Simulation summary

hexagonal zinc monoselenide (space group P63/mmc, no. 194)
functional: PW91
unit cell volume: 77.60 Å³
number of atoms in the cell: 4

monoclinic Bi3O4Cl (space group C2/c, no. 15)
functional: revTPSS
volume of the unit cell (Z = 4): 599.0 Å³

CsCl-type nickel monoaluminide
functional: GGA-PBE
cell volume V: 24.26 Å³
number of atoms in the cell: 2

hexagonal AlBN2 (space group P-6m2, no. 187)
functional: PBE+D3(BJ)
unit cell volume: 48.64 Å³
number of formula units Z: 1